monoclinic SnCdCu₂SeS₃ (Cm, #8), (010) surface, terminated by CuS over CuS, from the bulk band edges by DFT-r2SCAN → surface electron affinity χ 5.5 eV
orthorhombic Sn₇MgO₈ (Amm2, #38), sheet, 2-layer slab by rMS-RPBEl (remark: doubtful) → surface electron affinity χ 2.7 eV
monoclinic SnGeS₂Se₂ (Cm, #8), sheet, 2-layer slab by rev-vdW-DF2 (remark: doubtful) → surface electron affinity χ 5.6 eV
orthorhombic chromium(II) oxide (CrO) (Cccm, #66), (111) surface, terminated by O over 2 Cr, from the bulk band edges by DFT-HSE06 → surface electron affinity χ 2.6 eV
tetragonal VGeO₄ (I4₁md, #109), (110) surface, 4.4 Å slab by LDA+U → surface electron affinity χ 5.6 eV
orthorhombic ZnMg₃O₄ (Cmmm, #65), (241) surface, terminated by ZnMg3O4 over ZnMg3O4, from the bulk band edges by DFT-r2SCAN → surface electron affinity χ 1.4 eV
monoclinic Ca₂Si₅N₈ (Cc, #9), (110) surface, terminated by SiN (out of SiN₂) over N, from the bulk band edges by DFT-r2SCAN → surface electron affinity χ 1.7 eV
hexagonal ZnFrAs (P-6m2, #187), (11-20) surface, 6.4 Å slab by DFT-PBEsol → surface electron affinity χ 2.6 eV
rhombohedral In₂MgN₂ (R-3m, #166), (0001) surface, terminated by In over N, from the bulk band edges by DFT-HSE06 → surface electron affinity χ 4.4 eV
rocksalt germanium telluride, (111) surface, terminated by half a layer of Ge over Te, from the bulk band edges by DFT-HSE06 → surface electron affinity χ 4.0 eV; vs measured: GeTe (R3m): surface electron affinity 4.2 eV (2e+20 carriers per cm³, from Al-Al2O3-GeTe junction, tunnelling)
B20 osmium monosilicide, (111) surface, terminated by Si over 3 Os, from the bulk band edges by DFT-r2SCAN → surface electron affinity χ 4.7 eV
trigonal zinc perrhenate (ZnRe₂O₈) (P-3m1, #164), sheet, 1-layer slab by TASK → surface electron affinity χ 4.5 eV
cubic V₄SiSe₄S₄ (F-43m, #216), (100) surface, terminated by 2 Se over 2 S, from the bulk band edges by DFT-r2SCAN → surface electron affinity χ 5.0 eV
triclinic MoSb₂O₆ (P-1, #2), (100) surface, terminated by Sb over O and O, from the bulk band edges by DFT-HSE06 → surface electron affinity χ 3.4 eV
K2NaNbSe4 (I-42m), (100) surface, 15.9 Å film by DFT-PBEsol (remark: doubtful: the cells may differ in a second way, such as a distortion that only some of them made, so their differences needn't come from the stated change) → surface electron affinity χ 4.0 eV
half-Heusler PtScSb, (100) surface, terminated by half a layer of Pt over ScSb, from the bulk band edges by DFT-r2SCAN → surface electron affinity χ 3.3 eV
rhombohedral Pb₃Mg₂S₃Se₂ (R-3m, #166), (11-20) surface, 4.0 Å slab by rSCAN → surface electron affinity χ 2.8 eV
cubic Ca₃PI₃ (I4₁32, #214), (100) surface, terminated by Ca over CaPI₃, from the bulk band edges by DFT-HSE06 → surface electron affinity χ 2.4 eV
monoclinic AlAgSeS (Cc, #9), (11-1) surface, terminated by S over Al, from the bulk band edges by DFT-HSE06 → surface electron affinity χ 4.0 eV
trigonal IrBaSbO₆ (P312, #149), (10-11) surface, terminated by 2 O over Sb, from the bulk band edges by DFT-HSE06 → surface electron affinity χ 4.8 eV
monoclinic Al₄Sc₂Sr₆O₁₅ (C2, #5), (201) surface, terminated by O (out of SrAlO) over SrO, SrAl (out of SrAlO) and O, from the bulk band edges by DFT-r2SCAN → surface electron affinity χ 1.5 eV
V2O5 (C2/m), sheet, 1 layer by HSE06+D3 → surface electron affinity χ 6.2 eV; vs measured: V2O5 (Pmmn): surface electron affinity 6.46 eV
tetragonal Sc₂VO₈As (I-4m2, #119), (100) surface, terminated by 2 O over Sc₂VO₄As, from the bulk band edges by DFT-HSE06 → surface electron affinity χ 4.2 eV
orthorhombic silicon monotelluride (SiTe) (Cmc2₁, #36), (010) surface, terminated by Te over Si, from the bulk band edges by DFT-HSE06 → surface electron affinity χ 3.9 eV